Computed values

Q: What does r²SCAN+U shifted to the HSE06 gap give for MgV₂O₂F₆ [C2, no. 5]?
A: The direct-transition absorption onset at α = 1 × 10⁴ cm⁻¹ is 3.21 eV, the theoretical E_onset − Eg is 0.02 eV, the direct-transition absorption onset at α = 10 × 10⁴ cm⁻¹ is 3.73 eV, the 589 nm absorption coefficient due to k-conserving transitions is 0.00 per μm and the maximum theoretical PV efficiency for a 0.5-micrometer-thick absorber (direct absorption only) is 2.7 %.

Q: What does r²SCAN shifted to the HSE06 gap give for CuHgF₃ [P-1, no. 2]?
A: The direct-transition absorption onset at α = 1 × 10⁴ cm⁻¹ is 3.66 eV, the theoretical E_onset − Eg is 0.12 eV, the direct-transition absorption onset at α = 10 × 10⁴ cm⁻¹ is 5.12 eV, the 589 nm absorption coefficient due to k-conserving transitions is 0.00 per μm and the maximum theoretical PV efficiency for a 0.5-micrometer-thick absorber (direct absorption only) is 0.6 %.

Task: estimate the r²SCAN+rVV10 shifted to the HSE06 gap result for C6H16F2N4O2 [P1].
Answer: direct-transition absorption onset at α = 1 × 10⁴ cm⁻¹ 6.80 eV, theoretical E_onset − Eg 0.03 eV, direct-transition absorption onset at α = 10 × 10⁴ cm⁻¹ 7.06 eV, 589 nm absorption coefficient due to k-conserving transitions 0.00 per μm and maximum theoretical PV efficiency for a 0.5-micrometer-thick absorber (direct absorption only) 0.0 %

Task: estimate the r²SCAN shifted to the HSE06 gap result for Pb₄MgTi₂WO₁₂ [I4/mmm, no. 139].
Answer: direct-transition absorption onset at α = 1 × 10⁴ cm⁻¹ 3.95 eV, theoretical E_onset − Eg 0.87 eV, direct-transition absorption onset at α = 10 × 10⁴ cm⁻¹ 4.23 eV, 589 nm absorption coefficient due to k-conserving transitions 0.00 per μm and maximum theoretical PV efficiency for a 0.5-micrometer-thick absorber (direct absorption only) 0.3 %

Q: What does r²SCAN shifted to the HSE06 gap give for BiAlGeO₅ [C2/c, no. 15]?
A: The direct-transition absorption onset at α = 1 × 10⁴ cm⁻¹ is 4.14 eV, the theoretical E_onset − Eg is 0.45 eV, the direct-transition absorption onset at α = 10 × 10⁴ cm⁻¹ is 4.62 eV, the 589 nm absorption coefficient due to k-conserving transitions is 0.00 per μm and the maximum theoretical PV efficiency for a 0.5-micrometer-thick absorber (direct absorption only) is 0.1 %.

Q: What does r²SCAN+rVV10 shifted to the HSE06 gap give for RbSrErBr₆ [P-31c, no. 163] (remark: 4f levels left out)?
A: The direct-transition absorption onset at α = 1 × 10⁴ cm⁻¹ is 6.00 eV, the theoretical E_onset − Eg is 0.02 eV, the direct-transition absorption onset at α = 10 × 10⁴ cm⁻¹ is 6.06 eV, the 589 nm absorption coefficient due to k-conserving transitions is 0.00 per μm and the maximum theoretical PV efficiency for a 0.5-micrometer-thick absorber (direct absorption only) is 0.0 %.

Task: estimate the r²SCAN shifted to the HSE06 gap result for LiGe2O2(AsO4) [C2/c].
Answer: direct-transition absorption onset at α = 1 × 10⁴ cm⁻¹ 4.88 eV, theoretical E_onset − Eg 0.21 eV, direct-transition absorption onset at α = 10 × 10⁴ cm⁻¹ 5.14 eV, 589 nm absorption coefficient due to k-conserving transitions 0.00 per μm and maximum theoretical PV efficiency for a 0.5-micrometer-thick absorber (direct absorption only) 0.0 %

Task: estimate the r²SCAN shifted to the HSE06 gap result for Mg₂VN₃ [Cmc2₁, no. 36].
Answer: direct-transition absorption onset at α = 1 × 10⁴ cm⁻¹ 3.44 eV, theoretical E_onset − Eg 0.38 eV, direct-transition absorption onset at α = 10 × 10⁴ cm⁻¹ 3.75 eV, 589 nm absorption coefficient due to k-conserving transitions 0.00 per μm and maximum theoretical PV efficiency for a 0.5-micrometer-thick absorber (direct absorption only) 1.2 %

Q: What does r²SCAN shifted to the HSE06 gap give for SrZnOS [P6₃mc, no. 186]?
A: The direct-transition absorption onset at α = 1 × 10⁴ cm⁻¹ is 3.84 eV, the theoretical E_onset − Eg is 0.02 eV, the direct-transition absorption onset at α = 10 × 10⁴ cm⁻¹ is 4.45 eV, the 589 nm absorption coefficient due to k-conserving transitions is 0.00 per μm and the maximum theoretical PV efficiency for a 0.5-micrometer-thick absorber (direct absorption only) is 0.2 %.

Q: What does r²SCAN+rVV10 shifted to the HSE06 gap give for CsKCl2 [R-3m]?
A: The direct-transition absorption onset at α = 1 × 10⁴ cm⁻¹ is 6.37 eV, the theoretical E_onset − Eg is 0.04 eV, the direct-transition absorption onset at α = 10 × 10⁴ cm⁻¹ is 6.91 eV, the 589 nm absorption coefficient due to k-conserving transitions is 0.00 per μm and the maximum theoretical PV efficiency for a 0.5-micrometer-thick absorber (direct absorption only) is 0.0 %.

Q: What does r²SCAN+U shifted to the HSE06 gap give for TlCrF₄ [C2/c, no. 15]?
A: The direct-transition absorption onset at α = 1 × 10⁴ cm⁻¹ is 5.24 eV, the theoretical E_onset − Eg is 0.73 eV, the direct-transition absorption onset at α = 10 × 10⁴ cm⁻¹ is 5.89 eV, the 589 nm absorption coefficient due to k-conserving transitions is 0.00 per μm and the maximum theoretical PV efficiency for a 0.5-micrometer-thick absorber (direct absorption only) is 0.0 %.

Task: estimate the r²SCAN+rVV10 shifted to the HSE06 gap result for Mg₃In₂F₈ [C2/m, no. 12].
Answer: direct-transition absorption onset at α = 1 × 10⁴ cm⁻¹ 4.13 eV, theoretical E_onset − Eg 0.72 eV, direct-transition absorption onset at α = 10 × 10⁴ cm⁻¹ 4.15 eV, 589 nm absorption coefficient due to k-conserving transitions 0.00 per μm and maximum theoretical PV efficiency for a 0.5-micrometer-thick absorber (direct absorption only) 0.0 %

Q: What does r²SCAN shifted to the HSE06 gap + SOC give for CaPb3Br8 [R-3m]?
A: The direct-transition absorption onset at α = 1 × 10⁴ cm⁻¹ is 3.28 eV, the theoretical E_onset − Eg is 0.10 eV, the direct-transition absorption onset at α = 10 × 10⁴ cm⁻¹ is 3.61 eV, the 589 nm absorption coefficient due to k-conserving transitions is 0.00 per μm and the maximum theoretical PV efficiency for a 0.5-micrometer-thick absorber (direct absorption only) is 2.3 %.

Task: estimate the r²SCAN shifted to the HSE06 gap result for YNb(PO4)2(SO4) [Cc].
Answer: direct-transition absorption onset at α = 1 × 10⁴ cm⁻¹ 4.31 eV, theoretical E_onset − Eg 0.28 eV, direct-transition absorption onset at α = 10 × 10⁴ cm⁻¹ 4.49 eV, 589 nm absorption coefficient due to k-conserving transitions 0.00 per μm and maximum theoretical PV efficiency for a 0.5-micrometer-thick absorber (direct absorption only) 0.0 %

Q: What does r²SCAN+rVV10 shifted to the HSE06 gap give for C₅H₆NO₃P [Pna2₁, no. 33]?
A: The direct-transition absorption onset at α = 1 × 10⁴ cm⁻¹ is 4.85 eV, the theoretical E_onset − Eg is 0.14 eV, the direct-transition absorption onset at α = 10 × 10⁴ cm⁻¹ is 5.20 eV, the 589 nm absorption coefficient due to k-conserving transitions is 0.00 per μm and the maximum theoretical PV efficiency for a 0.5-micrometer-thick absorber (direct absorption only) is 0.0 %.

Task: estimate the r²SCAN+U shifted to the HSE06 gap result for Mg₂MnF₆ [P-31m, no. 162].
Answer: direct-transition absorption onset at α = 1 × 10⁴ cm⁻¹ 7.29 eV, theoretical E_onset − Eg 1.11 eV, direct-transition absorption onset at α = 10 × 10⁴ cm⁻¹ 9.30 eV, 589 nm absorption coefficient due to k-conserving transitions 0.00 per μm and maximum theoretical PV efficiency for a 0.5-micrometer-thick absorber (direct absorption only) 0.0 %

Task: estimate the r²SCAN shifted to the HSE06 gap result for Na₄SmDy₃S₈ [R-3m, no. 166] (remark: 4f levels left out).
Answer: direct-transition absorption onset at α = 1 × 10⁴ cm⁻¹ 3.90 eV, theoretical E_onset − Eg 0.73 eV, direct-transition absorption onset at α = 10 × 10⁴ cm⁻¹ 3.98 eV, 589 nm absorption coefficient due to k-conserving transitions 0.00 per μm and maximum theoretical PV efficiency for a 0.5-micrometer-thick absorber (direct absorption only) 0.3 %

Q: What does r²SCAN+rVV10 shifted to the HSE06 gap give for Rb₅H₄Cl [Immm, no. 71]?
A: The direct-transition absorption onset at α = 1 × 10⁴ cm⁻¹ is 4.24 eV, the theoretical E_onset − Eg is 0.05 eV, the direct-transition absorption onset at α = 10 × 10⁴ cm⁻¹ is 4.47 eV, the 589 nm absorption coefficient due to k-conserving transitions is 0.00 per μm and the maximum theoretical PV efficiency for a 0.5-micrometer-thick absorber (direct absorption only) is 0.0 %.

Q: What does r²SCAN+rVV10 shifted to the HSE06 gap give for orthorhombic CsAgCl₂?
A: The direct-transition absorption onset at α = 1 × 10⁴ cm⁻¹ is 4.35 eV, the theoretical E_onset − Eg is 0.56 eV, the direct-transition absorption onset at α = 10 × 10⁴ cm⁻¹ is 5.54 eV, the 589 nm absorption coefficient due to k-conserving transitions is 0.00 per μm and the maximum theoretical PV efficiency for a 0.5-micrometer-thick absorber (direct absorption only) is 0.0 %.

Q: What does r²SCAN shifted to the HSE06 gap give for CsLa(SeO₄)₂ [P-3, no. 147]?
A: The direct-transition absorption onset at α = 1 × 10⁴ cm⁻¹ is 6.65 eV, the theoretical E_onset − Eg is 0.43 eV, the direct-transition absorption onset at α = 10 × 10⁴ cm⁻¹ is 6.86 eV, the 589 nm absorption coefficient due to k-conserving transitions is 0.00 per μm and the maximum theoretical PV efficiency for a 0.5-micrometer-thick absorber (direct absorption only) is 0.0 %.

Task: estimate the r²SCAN shifted to the HSE06 gap result for EuBiW₂O₉ [Pnma, no. 62].
Answer: direct-transition absorption onset at α = 1 × 10⁴ cm⁻¹ 2.84 eV, theoretical E_onset − Eg 0.05 eV, direct-transition absorption onset at α = 10 × 10⁴ cm⁻¹ 6.46 eV, 589 nm absorption coefficient due to k-conserving transitions 0.00 per μm and maximum theoretical PV efficiency for a 0.5-micrometer-thick absorber (direct absorption only) 5.6 %

Task: estimate the r²SCAN shifted to the HSE06 gap result for K₂CN₄O₅ [P2₁/c, no. 14].
Answer: direct-transition absorption onset at α = 1 × 10⁴ cm⁻¹ 4.39 eV, theoretical E_onset − Eg 0.07 eV, direct-transition absorption onset at α = 10 × 10⁴ cm⁻¹ 4.52 eV, 589 nm absorption coefficient due to k-conserving transitions 0.00 per μm and maximum theoretical PV efficiency for a 0.5-micrometer-thick absorber (direct absorption only) 0.0 %

Task: estimate the r²SCAN+rVV10 shifted to the HSE06 gap result for C₁₄H₁₄Cl₂N₄O₄ [P2₁/c, no. 14].
Answer: direct-transition absorption onset at α = 1 × 10⁴ cm⁻¹ 2.97 eV, theoretical E_onset − Eg 0.00 eV, direct-transition absorption onset at α = 10 × 10⁴ cm⁻¹ 4.16 eV, 589 nm absorption coefficient due to k-conserving transitions 0.00 per μm and maximum theoretical PV efficiency for a 0.5-micrometer-thick absorber (direct absorption only) 3.3 %

Task: estimate the r²SCAN+U shifted to the HSE06 gap result for NaVF3 [Pnma].
Answer: direct-transition absorption onset at α = 1 × 10⁴ cm⁻¹ 4.94 eV, theoretical E_onset − Eg 1.35 eV, direct-transition absorption onset at α = 10 × 10⁴ cm⁻¹ 5.95 eV, 589 nm absorption coefficient due to k-conserving transitions 0.00 per μm and maximum theoretical PV efficiency for a 0.5-micrometer-thick absorber (direct absorption only) 0.0 %

Q: What does r²SCAN+U shifted to the HSE06 gap give for Zn₂FeTa₂O₈ [C2/c, no. 15]?
A: The direct-transition absorption onset at α = 1 × 10⁴ cm⁻¹ is 3.29 eV, the theoretical E_onset − Eg is 0.15 eV, the direct-transition absorption onset at α = 10 × 10⁴ cm⁻¹ is 4.66 eV, the 589 nm absorption coefficient due to k-conserving transitions is 0.00 per μm and the maximum theoretical PV efficiency for a 0.5-micrometer-thick absorber (direct absorption only) is 1.8 %.

Q: What does r²SCAN+rVV10 shifted to the HSE06 gap give for ZnTc₂O₈ [P-3m1, no. 164]?
A: The direct-transition absorption onset at α = 1 × 10⁴ cm⁻¹ is 4.72 eV, the theoretical E_onset − Eg is 0.09 eV, the direct-transition absorption onset at α = 10 × 10⁴ cm⁻¹ is 4.76 eV, the 589 nm absorption coefficient due to k-conserving transitions is 0.00 per μm and the maximum theoretical PV efficiency for a 0.5-micrometer-thick absorber (direct absorption only) is 0.0 %.

Task: estimate the r²SCAN+U+rVV10 shifted to the HSE06 gap result for K₃Mn₂SnCl₉ [P-3m1, no. 164].
Answer: direct-transition absorption onset at α = 1 × 10⁴ cm⁻¹ 4.00 eV, theoretical E_onset − Eg 0.13 eV, direct-transition absorption onset at α = 10 × 10⁴ cm⁻¹ 4.11 eV, 589 nm absorption coefficient due to k-conserving transitions 0.00 per μm and maximum theoretical PV efficiency for a 0.5-micrometer-thick absorber (direct absorption only) 0.0 %

Q: What does r²SCAN shifted to the HSE06 gap give for K₃SmF₆ [P2₁/c, no. 14] (remark: 4f levels left out)?
A: The direct-transition absorption onset at α = 1 × 10⁴ cm⁻¹ is 8.67 eV, the theoretical E_onset − Eg is 0.05 eV, the direct-transition absorption onset at α = 10 × 10⁴ cm⁻¹ is 9.47 eV, the 589 nm absorption coefficient due to k-conserving transitions is 0.00 per μm and the maximum theoretical PV efficiency for a 0.5-micrometer-thick absorber (direct absorption only) is 0.0 %.

Task: estimate the r²SCAN shifted to the HSE06 gap result for Na3Ti2O2(PO4)2F [Fmm2].
Answer: direct-transition absorption onset at α = 1 × 10⁴ cm⁻¹ 5.66 eV, theoretical E_onset − Eg 0.38 eV, direct-transition absorption onset at α = 10 × 10⁴ cm⁻¹ 5.69 eV, 589 nm absorption coefficient due to k-conserving transitions 0.00 per μm and maximum theoretical PV efficiency for a 0.5-micrometer-thick absorber (direct absorption only) 0.0 %

Q: What does r²SCAN shifted to the HSE06 gap give for NaH₄F₅ [I4₁/a, no. 88]?
A: The direct-transition absorption onset at α = 1 × 10⁴ cm⁻¹ is 10.03 eV, the theoretical E_onset − Eg is 0.13 eV, the direct-transition absorption onset at α = 10 × 10⁴ cm⁻¹ is 10.66 eV, the 589 nm absorption coefficient due to k-conserving transitions is 0.00 per μm and the maximum theoretical PV efficiency for a 0.5-micrometer-thick absorber (direct absorption only) is 0.0 %.

Q: What does r²SCAN shifted to the HSE06 gap give for FrClF₃ [I4/mmm, no. 139]?
A: The direct-transition absorption onset at α = 1 × 10⁴ cm⁻¹ is 4.66 eV, the theoretical E_onset − Eg is 0.02 eV, the direct-transition absorption onset at α = 10 × 10⁴ cm⁻¹ is 4.66 eV, the 589 nm absorption coefficient due to k-conserving transitions is 0.00 per μm and the maximum theoretical PV efficiency for a 0.5-micrometer-thick absorber (direct absorption only) is 0.0 %.

Task: estimate the r²SCAN+U shifted to the HSE06 gap result for Ca2NiWO6 [C2/m].
Answer: direct-transition absorption onset at α = 1 × 10⁴ cm⁻¹ 4.33 eV, theoretical E_onset − Eg 0.06 eV, direct-transition absorption onset at α = 10 × 10⁴ cm⁻¹ 4.54 eV, 589 nm absorption coefficient due to k-conserving transitions 0.00 per μm and maximum theoretical PV efficiency for a 0.5-micrometer-thick absorber (direct absorption only) 0.0 %